With r2SCAN, we obtain for VCrFeAl (space group F4̄3m, cubic) a real part of the dielectric function at 633 nm of 15 and an absorptive part ε2 of the complex permittivity for 633 nm light of 26.

Calculations on Sr₂OsRhO₆ (space group R3̄, rhombohedral) with CHGNet 0.3.0 (machine-learned potential) yield a wavenumber of the lowest-lying optical phonon at the Brillouin zone centre (negative if imaginary) of 60.14 cm⁻¹.